First-principles data

Rb6Br5 (C2/m) by r2SCAN+rVV10 -> ⟨q_Bader⟩(Rb) 0.79 e, ⟨q_Bader⟩(Br) -0.86 e
C4H7ClN2Na2O4S (Imma) by r2SCAN+rVV10 -> formation energy per atom -0.9 eV/atom
9R perovskite BaSiO3 by GW (G₀W₀@r2SCAN) -> computed bandgap energy 6.4 eV
Zr3NiIr2ZnIn2 (Amm2) by r²SCAN -> average Bader volume of Zr 13.9 Å3, average Bader volume of Ni 15.7 Å3, average Bader volume of Ir 24.6 Å3, average Bader volume of Zn 14.7 Å3, average Bader volume of In 19.6 Å3
CuInSeS(101) surface (I2_12_12_1), S termination above In, from the bulk band edges by HSE06 -> conduction band minimum below the vacuum level 4.9 eV
non-crystalline (La2O3)0.421(SiO2)0.413(Al2O3)0.167 by r2SCAN+rVV10 (remark: a learned potential made the glass) -> minimum thermal conductivity κ_min at 300 K from the Cahill model 0.85 W/(m·K), Cahill–Pohl κ_min(T → ∞) 0.94 W/(m·K), speed of sound (longitudinal) 4.96 km/s, shear wave velocity 2.53 km/s
Ni6SiAs (P4/mmm) by r²SCAN -> interband imaginary permittivity ε″ at 0.5 eV 38, interband imaginary permittivity ε″ at 0.75 eV 25, interband imaginary permittivity ε″ at 1 eV 40, interband imaginary permittivity ε″ at 1.25 eV 53, interband imaginary permittivity ε″ at 1.5 eV 58, interband imaginary permittivity ε″ at 2 eV 27
Ca3InO4 (Pm-3m) by r²SCAN -> lowest principal plasma energy 3.24 eV, E_p,mid/E_p,max of the three principal plasma energies 1, α_sol (flat surface) 63 %, luminous transmittance in daylight (10 nm film) 98 %, localised surface plasmon Q factor (−ε_1/ε_2) for 633 nm light 0.00, optical reflectance for 633 nm light 2 %
MoAl (Fd-3m) by r²SCAN (remark: doubtful) -> Fermi velocity averaged over the Fermi surface 4.580 10⁵ m/s
Cs2SeI4 (I4/mmm), -1.5% biaxial strain in the (001) plane by r²SCAN -> relative change in the (001) interplanar spacing 1.224 %
BN (F-43m) by v2-sregTM -> median ħω of optical transitions 12.65 eV
Pt2AuZn5 (I4/mmm) by r²SCAN -> Pt 5d electron count per atom (filled states) 9.4, occupied Pt 5d band center relative to the Fermi level -3.47 eV, Au 5d electron count per atom (filled states) 9.8, occupied Au 5d band center relative to the Fermi level -5.29 eV, Zn 3d electron count per atom (filled states) 10, occupied Zn 3d band center relative to the Fermi level -7.75 eV
BaB4O7 (Pmn2_1) by HSE06 -> computed bandgap energy 8.7 eV
ScZr3C4 (P2/c) by r²SCAN -> unscreened Drude plasma frequency ħω_p 4.85 eV, lowest bare plasma energy over all polarisations 4.78 eV, lowest plasmon energy ħω_pl 14.46 eV, localised surface plasmon Q factor (−ε_1/ε_2) for 633 nm light 0.16, percentage of solar radiation absorbed by an opaque slab 45 %, visible light transmission (VLT) through a 10 nm film 38 %
PtAgAu2 (Cmmm) by r²SCAN -> absorption cross section per unit volume of a small sphere in water from 400 to 700 nm 20 μm²/μm³, absorption cross section per unit volume of a small sphere in water from 700 to 1350 nm 4.8 μm²/μm³
La2AgO4 (I4/mmm) by r²SCAN -> Ag-4d N(E_F) per eV per Ag atom 0.21, La-5d N(E_F) per eV per La atom 0.003, La-4f N(E_F) per eV per La atom 0.001, O-2p N(E_F) per eV per O atom 0.064
trigonal Se (P3_121), S substitutional by r2SCAN+rVV10 with HSE06 band edges -> zero-phonon energy for hole capture at a centre of charge -2 1.08 eV, relaxation energy for hole capture in charge state -2 0.34 eV, average phonon energy for hole capture in charge state -2 10 meV, Huang–Rhys factor (lower bound) for hole capture in the -2 charge state 33.5, classical NMP hole-capture barrier (initial charge state -2) 0.40 eV, vertical emission energy for radiative hole capture by the -2 state 0.74 eV
Y2AgO2 (I4/mmm) by PBEsol (remark: without LO-TO splitting) -> maximum zone-center phonon frequency (no LO-TO splitting) 524 cm-1
TiV6W (Amm2) by r²SCAN -> electric field gradient (EFG) V_zz at titanium nuclei -1.43 ×10²¹ V/m², η_Q(Ti) 0.86, Ti NQCC (absolute value) 8.55 MHz, highest zero-field quadrupole resonance frequency of the Ti nuclei 1.69 MHz, electric field gradient (EFG) V_zz at tungsten nuclei 5.06 ×10²¹ V/m², η_Q(W) 0.43
Zr2Rh3Cd (P-3m1) by r²SCAN -> Zr-4d N(E_F) per eV per Zr atom 0.68, Rh-4d N(E_F) per eV per Rh atom 0.68, Cd-4d N(E_F) per eV per Cd atom 0.017
Bi2Se2S (R3m), Se antisite on the Bi site, site 3a at 0 0 0, in the growth that favours it most by r2SCAN+rVV10 with HSE06 band edges (remark: further charges may be stable) -> defect formation enthalpy with the Fermi energy at midgap 0.90 eV
CrRh2Sb (I4/mmm), Mo on the Cr site, 1 in 8 by PBEsol -> density of electronic states g(E) within roughly 0.4 eV on either side of the Fermi level 0.676 states/eV per atom, spin polarisation in the vicinity of the Fermi level 7.95 %, net magnetic moment of the simulation cell (spin only) 1.14 μ_B, maximum local spin moment 3.015 μ_B
AuCu3-type YTl3 (Pm-3m) by r²SCAN -> Drude plasma energy ħΩ_p 6.51 eV, root-mean-square Fermi velocity 9.47 ×10⁵ m/s, interconnect figure of merit ρλ 11.8 ×10⁻¹⁶ Ω m²
Rb2HgGeSe4 (I-42m), -1% biaxial strain in the (100) plane by PBEsol+D3(BJ) -> strain energy 1.156 meV atom⁻¹, mean in-plane stress (negative in compression) -0.671 GPa